Calculated properties

Q: What does r2SCAN+rVV10 give for the (101) surface of orthorhombic NiSe2 (remark: about 0.3 eV more on a face of like energy)?
A: The surface electron affinity (semilocal DFT) is 4.68 eV and the VBM depth below vacuum (semi-local functional) is 4.83 eV.

Task: estimate the r2SCAN result for the (10-11) surface of ZrGe2O6 in P-31m, No. 162.
Answer: surface electron affinity (semilocal DFT) 3.90 eV and VBM depth below vacuum (semi-local functional) 8.04 eV